Simulation summary

- monoclinic ordered Sn$_{0.5}$Ge$_{0.5}$Te (Pm), 3d core orbital of tin, reference: white tin, in space group 141: DFT-r2SCAN binding energy from the valence band top 485.76 eV, binding energy shift 0.86 eV, initial state part of the shift 0.45 eV, screening part of the shift 0.41 eV
- triclinic PbRb$_{2}$GeCl$_{6}$ (P1): r2SCAN+rVV10 hole mass (at 11° from [1−1−1]) 0.20 m_e, hole mass (at 2° from [01−1]) 0.28 m_e, hole mass (at 12° from a) 0.29 m_e
- orthorhombic FeTaP (Pnma): PBEsol+SOC phonon energy below which half of the resistivity at 77 K lies 16 meV
- rhombohedral LaBaTe$_{2}$ (R$\bar{3}$m), +2% biaxial strain in the (0001) plane: DFT-r2SCAN lowest optical phonon at the zone centre (negative if imaginary) 81.80 cm⁻¹
- chalcopyrite AlCuTe$_{2}$, +1.6% uniaxial strain along [100], other dimensions held: HSE12s theoretical smallest direct gap 2.267 eV [experimental value: unstrained AlCuTe2 (chalcopyrite, I-42d): band gap 2.06 eV (300 K)]
- cubic HfBa$_{6}$O$_{8}$ (Fm$\bar{3}$m): DFT-r2SCAN formation energy -3.00 eV per atom
- Cu3Au-type Pt$_{3}$V, Zr$_{Pt}$, 1 in 24: DFT-PBEsol substitution energy -0.61 eV
- tetragonal GaAg$_{2}$BSe$_{4}$ (I$\bar{4}$), Mg$_{Ga}$: r2SCAN with HSE06 band edges transition level above valence band (0/-1) 0.06 eV, transition level below conduction band (0/-1) 1.87 eV
- hexagonal Be$_{3}$ZnRbF$_{9}$ (P$\bar{6}$c2), Be$_{i}$: r2SCAN with HSE06 band edges (remark: further charges may be stable) transition level above valence band (+2/+1) 5.66 eV, transition level below conduction band (+2/+1) 3.14 eV, transition level above valence band (+1/0) 8.61 eV, transition level below conduction band (+1/0) 0.20 eV
- TaS2, sheet: r2SCAN+D3(BJ) lattice constant a 3.328 Å, mean distance to the nearest neighbour 2.470 Å, height between the outermost atoms 3.104 Å
- monoclinic GaSr$_{2}$GeN (P2$_{1}$/m): DFT-r2SCAN mean phonon frequency 187 cm-1, Debye temperature of the mean phonon frequency 359 K, widest phonon gap 261 cm-1, zero point energy 34.8 meV/atom, isochoric specific heat at 298 K 0.344 J/(g K)
- Sc2Mg3Fe2 (Cmmm): r2SCAN+SOC orbital moments (spins along c, Sc) -0.002 μB
- orthorhombic BiGaO$_{3}$(001) on top of cubic MgS(100): r2SCAN+rVV10 work of separation 0.99 J/m², shortest distance across 1.98 Å, interface dipole 0.04 eV
- triclinic Zn$_{4}$Ag$_{7}$Cu (P$\bar{1}$): DFT-r2SCAN states at the Fermi level 0.25 per eV per atom
- Sc2C (P-3m1): SevenNet-l3i5 (machine-learned potential) volume 18.2 Å³ per atom
- layered perovskite Nb$_{2}$Sr$_{2}$O$_{7}$ (Cmc2$_{1}$): derived from HSE06, and from the study of self-trapping (r2SCAN, with the carrier's self-interaction removed), with any spin-orbit correction theoretical band gap, with any spin-orbit shift, less the depth of the self-trapped electron's level 3.33 eV
- tetragonal Ga$_{3}$Ru$_{4}$Mn (I4/mmm): DFT-r2SCAN quadrupole coupling size (Ru) 18.2 MHz, highest NQR line (Ru) 5.33 MHz
- rhombohedral Ag$_{3}$K$_{3}$P$_{2}$ (R$\bar{3}$m): DFT-r2SCAN formation energy -0.41 eV per atom
- cubic Fr$_{2}$RbCmCl$_{6}$ (Fm$\bar{3}$m): r2SCAN+rVV10 formation energy -2.43 eV per atom
- tetragonal RuTi$_{2}$O$_{6}$ (P4$_{2}$/mnm): r2SCAN+U bulk modulus 244 GPa
- Ba3Al2Sn4 (C2/m): DFT-r2SCAN states at the Fermi level 0.062 per eV per atom
- orthorhombic InBiO$_{3}$ (Pna2$_{1}$): DFT-r2SCAN lowest optical phonon at the zone centre (negative if imaginary) 62.71 cm⁻¹, mean electronic relative permittivity 5.437, long-wavelength refractive index (mean over directions) 2.332
- triclinic SbH$_{3}$SO$_{4}$F$_{6}$ (P$\bar{1}$): r2SCAN+rVV10 elastic constant (C45) 2.0 GPa, elastic constant (C46) -1.7 GPa, elastic constant (C56) -2.4 GPa
- pyrite-type GeN2 (Pa-3), -0.5% biaxial strain in the (001) plane: QSGW theoretical band gap 4.76 eV
- monoclinic LuNO$_{5}$H$_{2}$ (P2$_{1}$): r2SCAN+rVV10 shifted to the HSE06 gap refractive index at 589 nm (perpendicular to the bc plane) 1.72, refractive index at 589 nm (along b) 1.76, refractive index at 589 nm (along c) 1.88
- rhombohedral Hf$_{2}$AsSe$_{2}$ (R$\bar{3}$m): r2SCAN+rVV10 shear modulus 30.7 GPa, Young's modulus 76.2 GPa, Poisson ratio 0.24, density 8.59 g/cm³, hydrostatic bulk modulus 43.3 GPa, universal anisotropy index 2.6
- tetragonal Hf$_{3}$GeO$_{8}$ (I$\bar{4}$2m): DFT-r2SCAN bulk modulus 229 GPa
- tetragonal Al$_{2}$CS (P$\bar{4}$m2), B$_{C}$: r2SCAN with HSE06 band edges (remark: further charges may be stable) unpaired electrons (charge +1) 2, unpaired electrons (charge 0) 1
- rhombohedral C$_{16}$H$_{12}$I$_{2}$ (R$\bar{3}$m): r2SCAN+rVV10 shifted to the HSE06 gap refractive index at long wavelengths 1.83, electronic permittivity 3.35, refractive index at 589 nm 1.87, birefringence at long wavelengths 0.257, birefringence at 589 nm 0.298, Abbe number 29
- trigonal ordered Mg$_{0.25}$Zn$_{0.75}$S$_{0.25}$Se$_{0.75}$ (P3m1): M06-SX theoretical band gap 2.91 eV
- PdPt2Ni4 (C2/m): DFT-PBEsol theoretical band gap 0.00 eV
- SrCoC (P21/c): DFT-r2SCAN elastic constant (C44) 77.7 GPa, elastic constant (C55) 51.5 GPa, elastic constant (C66) 42.1 GPa, elastic constant (C15) -12.7 GPa, elastic constant (C25) -10.3 GPa, elastic constant (C35) -44.5 GPa